r²SCAN+rVV10, harmonic, at constant volume run on KCuTe2 (P4/nmm, #129) finished: CV(298 K) from r2SCAN harmonic phonons = 97.6 J/(mol K)
r²SCAN+rVV10 run on SrSn2Se4 (Cmcm, #63) finished: E_above_hull = 50 meV/atom, cohesion energy = 3.77 eV/atom, DOS at the Fermi level = 0.24 per eV per atom, bare Sommerfeld coefficient = 3.92 mJ/(mol K²), density = 5.64 g cm⁻³, DFT+SOC formation energy = -0.954 eV/atom [measured: SrSn2Se4 (orthorhombic): density 5.245 g/cm³ (calculated from X-ray cell)]
r²SCAN, harmonic, at constant volume run on aluminium chloride (AlCl3) (Fddd, #70) finished: CV(298 K) from r2SCAN harmonic phonons = 88.8 J/(mol K) [measured: AlCl3 (monoclinic, D0_15 type, C2/m): heat capacity 89.1 J/(mol K) (298 K)]
PBEsol+DMFT run on SrNiGa3 (I4mm, #107) finished: coefficient of the T-linear term in the electronic heat capacity = 6.550 mJ/(mol K²)